Calculated properties

IrZrPtS5 (space group R-3m, rhombohedral) / r2SCAN+rVV10 / mass density: 7.09 g cm⁻³ / decomposition energy ΔEd (compound minus competing phases): 167 meV atom⁻¹ / cohesive energy per atom: 5.22 eV per atom / DOS at EF: 0.25 per eV per atom